{"formula": "Lu₄Te₃S₃O", "sg": "C2, no. 5", "xc": "MACE-MPA-0 (machine-learned potential)", "cell volume V (Z = 2) [Å³]": 532.4}
{"formula": "GaAlSe₃", "sg": "C2/m, no. 12", "xc": "rev-vdW-DF2", "cell volume V [Å³]": 474.2, "number of atoms in the cell": 20}
{"formula": "SrMgPt₂Si₂", "sg": "P3̄m1, no. 164", "xc": "PET-OMAD-S (machine-learned potential)", "cell volume V [Å³]": 113.0, "number of formula units Z": 1}
{"formula": "Ga5P4Sb", "sg": "Cm", "xc": "r²SCAN", "cell volume V (20 atoms) [Å³]": 435.0}
{"formula": "chalcopyrite ZnSiAs2", "sg": "I-42d", "xc": "MS-B86bl", "cell volume V (16 atoms) [Å³]": 348.6, "volume per atom [Å³]": 21.79}
{"formula": "Ga₂SeS", "sg": "R3m, no. 160", "xc": "PET-OMAD-S+D3(BJ) (machine-learned potential)", "cell volume V (hexagonal axes) [Å³]": 257.3, "number of formula units Z": 3}
{"formula": "In₂Ga₃As₂Sb₃", "sg": "R3m, no. 160", "xc": "HSE", "cell volume V (hexagonal axes, 30 atoms) [Å³]": 865.7}
{"formula": "Pb₃GeSi₁₀", "sg": "R3m, no. 160", "xc": "r²SCAN", "cell volume V (hexagonal axes) [Å³]": 1011, "number of atoms in the cell": 42}